tetragonal Ag1 Cu9 (space group P4/m) by r2SCAN meta-GGA => unit cell volume (Z = 1) 120.5 Å³
rhombohedral C3 Ge3 Si2 (space group R3m) by SCAN => cell volume V (hexagonal axes, 24 atoms) 331.5 Å³
hexagonal Ga3 N2 Sb1 (space group P63mc) by SevenNet-l3i5 (machine-learned potential) => volume of the unit cell 194.0 Å³, number of atoms in the cell 12
orthorhombic Ga1 Ge1 Si1 V9 (space group Pmm2) by DFT (PBE) => volume of the conventional unit cell (Z = 2) 322.1 Å³
trigonal Cd1 Mg5 S1 Se5 (space group P3m1) by HSE06 hybrid DFT => unit cell volume (12 atoms) 313.4 Å³, volume per atom 26.12 Å³
tetragonal C1 Hf1 N1 Zr1 (space group I41md) by DFT (PBEsol) => cell volume V 192.8 Å³, number of atoms in the cell 16
cubic Co1 Mn1 Ti1 V1 (space group F-43m) by r2SCAN meta-GGA => unit cell volume (Z = 4) 198.1 Å³, volume per atom 12.38 Å³
tetragonal O6 Pt1 Sr2 Ti1 (space group P4/mbm) by MACE-MPA-0 (machine-learned potential) => unit-cell volume 250.3 Å³, number of formula units Z 2
GdRh2 (space group Fd-3m) by revPBE => unit-cell volume (24 atoms) 441.8 Å³
spinel ZnGa2O4 (space group Fd-3m) by PET-OMat-S (machine-learned potential) => cell volume V 606.3 Å³, number of formula units Z 8
rhombohedral ordered In0.5Ga0.5As (space group R-3m) by r2SCAN meta-GGA => conventional cell volume (hexagonal axes, 12 atoms) 250.9 Å³
trigonal Co1 Pt2 Si4 Ti2 (space group P-3m1) by DFT (PBEsol) => unit cell volume (9 atoms) 138.5 Å³
Nowotny–Juza LiZnP by HSE06+D3 => cell volume 177.2 Å³, number of formula units Z 4
rhombohedral Cu6 H2 Ni1 (space group R-3m) by r2SCAN meta-GGA => unit cell volume (hexagonal axes) 253.0 Å³, number of formula units Z 3
monoclinic Cl2 Cu1 O2 Sn2 (space group C2/m) by r2SCAN+rVV10 => cell volume V (Z = 2) 261.8 Å³, volume per atom 18.70 Å³
cubic Ni1 Ru3 Si8 (space group Pm-3m) by DFT (PBEsol) => unit cell volume (Z = 1) 172.1 Å³
MnCo2Pb (space group Fm-3m) by DFT (PBEsol) => unit-cell volume (Z = 4) 216.3 Å³
hexagonal Cu2 In1 Sc1 (space group P63/mmc) by r2SCAN meta-GGA => cell volume 132.8 Å³, number of formula units Z 2
cubic Ag1 Li1 Mg1 Sn1 (space group F-43m) by r2SCAN meta-GGA => cell volume 299.3 Å³, number of formula units Z 4
tetragonal Nb1 O6 Sr2 Ti1 (space group P4/mmm) by SevenNet-l3i5 (machine-learned potential) => volume of the conventional unit cell (Z = 1) 130.2 Å³
tetragonal Cu4 Nb1 Si2 (space group P42/mnm) by r2SCAN meta-GGA => volume of the conventional unit cell (14 atoms) 179.3 Å³
monoclinic Ag2 K2 S4 Th1 (space group C2/m) by DFT (PBEsol) => unit cell volume (18 atoms) 436.7 Å³
HfPtS3Se (space group Pm) by DFT-LDA => cell volume 118.9 Å³, number of formula units Z 1
tetragonal Al2 S3 (space group I41md) by DFT (PBEsol) => volume of the conventional unit cell 471.7 Å³, number of formula units Z 4
Er6MnTe2 (space group P-62m) by r2SCAN+rVV10 => volume of the conventional unit cell (9 atoms) 233.6 Å³, volume per atom 25.96 Å³
orthorhombic CsPbBr3 (space group Pnma) by HSE06 hybrid DFT => unit cell volume 823.8 Å³, number of formula units Z 4
orthorhombic Gd1 Si1 (space group Pnma) by optB88-vdW => cell volume 179.1 Å³, number of formula units Z 4
rhombohedral Mg1 N2 Ti1 (space group R-3m) by MS-PBEl => cell volume V (hexagonal axes) 119.2 Å³, number of formula units Z 3
rhombohedral ordered In0.6Al0.4Sb0.6As0.4 (space group R3m) by r2SCAN+D3(BJ) => unit cell volume (hexagonal axes, 30 atoms) 890.3 Å³
Pb16AuZr12Ti3O48 (space group P1) by r2SCAN meta-GGA => volume of the unit cell 1132 Å³, number of formula units Z 1
orthorhombic Ga1 Y1 Zn4 (space group Cmmm) by DFT (PBEsol) => volume of the unit cell (12 atoms) 198.2 Å³
orthorhombic Ba1 In4 Sn2 (space group Cmmm) by r2SCAN meta-GGA => cell volume V 428.7 Å³, number of atoms in the cell 14